Calculated properties

r²SCAN+D3(BJ) run on monoclinic ordered GeS₀.₅Te₁.₅ (Cm, no. 8) finished: unit cell volume = 404.7 Å³, number of atoms in the cell = 12, volume per atom = 33.73 Å³
DFT-r2SCAN run on orthorhombic NdFe₂Al (Pmma, no. 51) finished: unit cell volume (Z = 2) = 147.0 Å³
PET-MAD-S 1.6 (machine-learned potential) run on tetragonal BeZn₄S₅ (I4̄m2, no. 119) finished: unit cell volume (Z = 2) = 370.0 Å³
DFT-r2SCAN run on cubic Rb₃RhH₆ (Fm3̄m, no. 225) finished: unit cell volume (Z = 4) = 657.1 Å³
r²SCAN+U run on monoclinic CoFe₃(PO₄)₄ (Pm, no. 6) finished: unit cell volume (Z = 1) = 273.4 Å³
DFT-HSE06 run on hexagonal UNiGa (P6̄2m, no. 189) (remark: doubtful: it relaxed to a cell whose proportions differ from the given one's by over 8%) finished: unit cell volume = 158.2 Å³, number of formula units Z = 3
r²SCAN+rVV10 run on rhombohedral Y₂TiSnO₆ (R3̄, no. 148) finished: unit cell volume (hexagonal axes) = 870.6 Å³, number of formula units Z = 6
PET-OMat-S (machine-learned potential) run on tetragonal MnPdNi₆ (P4/mmm, no. 123) finished: unit cell volume (Z = 1) = 93.02 Å³, volume per atom = 11.63 Å³
DFT-HSE06 run on Cu2ScInO4 (P-3m1) finished: unit cell volume (8 atoms) = 105.9 Å³
r²SCAN+rVV10 run on orthorhombic Tl₄SeI₂ (Pbam, no. 55) finished: unit cell volume = 530.2 Å³, number of atoms in the cell = 14
DFT-PBEsol run on orthorhombic BaYAgTe₃ (Cmcm, no. 63) finished: unit cell volume = 742.2 Å³, number of atoms in the cell = 24, volume per atom = 30.93 Å³
DFT-PBEsol run on hexagonal Sc₂MoC₂N (P6₃/mmc, no. 194) finished: unit cell volume (12 atoms) = 130.9 Å³, volume per atom = 10.91 Å³